| crystal | space group | theory | in-plane (ab) electron effective mass [mₑ] | electron mass parallel to the c-axis [mₑ] |
|---|---|---|---|---|
| potassium magnesium indium chloride K3MgIn3Cl8 | R-3m, #166 | r2SCAN+rVV10 | 2.3 | 1.2 |